Simulation summary

At the r²SCAN level, Pd5ZnSi (space group P4/mmm) shows a product of resistivity and electron mean free path along the least favourable axis of 13.6 ×10⁻¹⁶ Ω m².

At the r2SCAN+rVV10 level, Y5Sb4 (space group P63/mcm) shows a product of resistivity and electron mean free path along the least favourable axis of 40.2 ×10⁻¹⁶ Ω m² and a transport spin polarization of 23 %.

According to r²SCAN, ZrVSi (space group I4/mmm) has a product of resistivity and electron mean free path along the least favourable axis of 30.7 ×10⁻¹⁶ Ω m².

According to r²SCAN, Y2Ni4GaSn3 (space group P-4m2) has a product of resistivity and electron mean free path along the least favourable axis of 22.6 ×10⁻¹⁶ Ω m².

According to r²SCAN, HfAgAu (space group P4/mmm) has a product of resistivity and electron mean free path along the least favourable axis of 93.3 ×10⁻¹⁶ Ω m² and a transport spin polarization of -26 %.

According to r²SCAN, CuAl (space group Cm) has a product of resistivity and electron mean free path along the least favourable axis of 16.3 ×10⁻¹⁶ Ω m².

At the r²SCAN level, CrB-type scandium monosilicide shows a product of resistivity and electron mean free path along the least favourable axis of 41.7 ×10⁻¹⁶ Ω m².

At the r²SCAN level, MgIrGa (space group P-6m2) shows a product of resistivity and electron mean free path along the least favourable axis of 25.5 ×10⁻¹⁶ Ω m².

At the r²SCAN level, GaRhO4 (space group P21/c) shows a product of resistivity and electron mean free path along the least favourable axis of 292 ×10⁻¹⁶ Ω m².

At the r²SCAN level, Ti7Zn (space group I4/mmm) shows a product of resistivity and electron mean free path along the least favourable axis of 30.8 ×10⁻¹⁶ Ω m².

According to r²SCAN, CaMgSn (space group Pnma) has a product of resistivity and electron mean free path along the least favourable axis of 904 ×10⁻¹⁶ Ω m².

At the r²SCAN level, VMnGa5 (space group Cmmm) shows a product of resistivity and electron mean free path along the least favourable axis of 39.4 ×10⁻¹⁶ Ω m² and a transport spin polarization of 21 %.

According to r²SCAN, EuCr2B6 (space group Immm) has a product of resistivity and electron mean free path along the least favourable axis of 23.5 ×10⁻¹⁶ Ω m².

At the r2SCAN+rVV10 level, La4GePSe2 (space group P2/m) shows a product of resistivity and electron mean free path along the least favourable axis of 31.5 ×10⁻¹⁶ Ω m².

At the r²SCAN level, Ni8Ga2B (space group Immm) shows a product of resistivity and electron mean free path along the least favourable axis of 20.4 ×10⁻¹⁶ Ω m².

According to r²SCAN, Cu8Zn2Ga (space group C2/m) has a product of resistivity and electron mean free path along the least favourable axis of 8.75 ×10⁻¹⁶ Ω m².